Calculated properties

Q: What does MS-B86bl give for tetragonal NbRu5Al4 (space group P4/mmm, tetragonal)?
A: The cell volume V is 139.0 Å³ and the number of atoms in the cell is 10.

Task: estimate the MACE-MPA-0 (machine-learned potential) result for tetragonal PbSnZr2O6 (space group P4/mmm, tetragonal).
Answer: cell volume V (Z = 1) 147.8 Å³

Q: What does DFT-r2SCAN give for tetragonal Mn2Ga5 (space group P4/mbm, tetragonal)?
A: The volume of the unit cell is 208.5 Å³, the number of formula units Z is 2 and the volume per atom is 14.89 Å³.

Q: What does DFT-PBEsol give for trigonal Sc3In2AlN6 (space group P3m1, trigonal)?
A: The unit cell volume is 134.1 Å³ and the number of atoms in the cell is 12.

Task: estimate the DFT-r2SCAN result for cubic Mg4Rh7As6 (space group Im-3m, cubic).
Answer: volume of the unit cell 528.4 Å³ and number of atoms in the cell 34

Task: estimate the r²SCAN+rVV10 result for Ag2MgO2 (space group P-1).
Answer: volume of the conventional unit cell 1096 Å³ and number of formula units Z 16

Task: estimate the DFT (LDA) result for 1T-tin diselenide.
Answer: cell volume (3 atoms) 73.26 Å³

Q: What does PET-OMat-S (machine-learned potential) give for rutile-type PdF2 (space group P42/mnm)?
A: The volume of the conventional unit cell (6 atoms) is 86.12 Å³.

Task: estimate the DFT-PBEsol result for orthorhombic K2CoTiO4 (space group Pmm2, orthorhombic).
Answer: volume of the conventional unit cell (Z = 1) 94.91 Å³

Task: estimate the optB88-vdW result for tetragonal CaY2Ru (space group P4/mmm, tetragonal).
Answer: volume of the conventional unit cell 111.5 Å³, number of atoms in the cell 4 and volume per atom 27.87 Å³

Q: What does DFT-r2SCAN give for trigonal Ta3N2 (space group P31m, trigonal)?
A: The unit-cell volume (80 atoms) is 981.6 Å³ and the volume per atom is 12.27 Å³.

Task: estimate the DFT-r2SCAN result for orthorhombic Cr3Mn (space group Immm, orthorhombic).
Answer: volume of the unit cell (8 atoms) 109.0 Å³

Q: What does DFT-r2SCAN give for hexagonal NaC6 (space group P-6m2, hexagonal)?
A: The unit-cell volume is 228.7 Å³ and the number of formula units Z is 3.

Task: estimate the SevenNet-0 (machine-learned potential) result for Li3Ag2F5 (space group Immm) (remark: doubtful: it relaxed to a cell whose proportions differ from the given one's by over 8%).
Answer: conventional cell volume 241.0 Å³ and number of formula units Z 2

Q: What does DFT-HSE06 give for RuAuSn4 (space group P4/mmm)?
A: The cell volume is 135.7 Å³ and the number of formula units Z is 1.

Task: estimate the rev-vdW-DF2 result for trigonal Sc2AlN3 (space group P-3m1, trigonal).
Answer: volume of the conventional unit cell 62.32 Å³ and number of atoms in the cell 6

Q: What does rVV10 give for Sb4S2TeSe3 (space group Pm)?
A: The volume of the conventional unit cell is 281.6 Å³, the number of atoms in the cell is 10 and the volume per atom is 28.16 Å³.

Q: What does r²SCAN+D3(BJ) give for Ti2S2SeTe (space group P3m1)?
A: The volume of the conventional unit cell (6 atoms) is 129.4 Å³.

Task: estimate the WC result for tetragonal TaTiC2 (space group P4/mmm, tetragonal).
Answer: cell volume V 42.26 Å³ and number of formula units Z 1

Q: What does DFT-HSE06 give for rhombohedral Y2SbTe (space group R3m, rhombohedral)?
A: The unit cell volume (hexagonal axes, 12 atoms) is 357.1 Å³.

Task: estimate the PET-OMat-S (machine-learned potential) result for cubic RhGaSb (space group F-43m, cubic).
Answer: unit-cell volume (Z = 4) 236.5 Å³

Task: estimate the DFT-r2SCAN result for tetragonal ordered In0.5Ga0.5As0.5P0.5 (space group P-4m2, tetragonal).
Answer: volume of the conventional unit cell 193.4 Å³ and number of atoms in the cell 8

Q: What does DFT-HSE06 give for orthorhombic Cs2AuBi (space group Cmcm, orthorhombic)?
A: The conventional cell volume is 726.1 Å³, the number of atoms in the cell is 16 and the volume per atom is 45.38 Å³.

Task: estimate the OFR2 result for hexagonal Ta4TiN5 (space group P-6m2, hexagonal).
Answer: volume of the conventional unit cell (10 atoms) 105.5 Å³